AlSi₇C₈ (space group F4̄3m, #216) by DFT (r2SCAN) -> minimum plasma frequency over polarization directions 2.69 eV, principal plasma energy ratio ħω_p,mid/ħω_p,max 1, fraction of incident solar radiation absorbed by a flat surface 72 %, visible light transmittance of a film 10 nm thick 94 %, plasmonic figure of merit −ε′/ε″ at 633 nm 0.00, reflectance at 633 nm 7 %
BaSeF (space group C2/m, #12) by DFT (r2SCAN) -> minimum plasma frequency over polarization directions 0.01 eV, principal plasma energy ratio ħω_p,mid/ħω_p,max 0.93, fraction of incident solar radiation absorbed by a flat surface 56 %, visible light transmittance of a film 10 nm thick 97 %, plasmonic figure of merit −ε′/ε″ at 633 nm 0.00, reflectance at 633 nm 53 %
WO₂F (space group P3₁21, #152) by DFT (r2SCAN) -> minimum plasma frequency over polarization directions 3.79 eV, principal plasma energy ratio ħω_p,mid/ħω_p,max 1, fraction of incident solar radiation absorbed by a flat surface 34 %, visible light transmittance of a film 200 nm thick 1 %, plasmonic figure of merit −ε′/ε″ at 555 nm 1.59, reflectance at 555 nm 59 %